DFT results

With PBE+U, we obtain for alpha-LiFePO₄ a cell volume of 301.0 Å³ and a number of formula units Z of 4.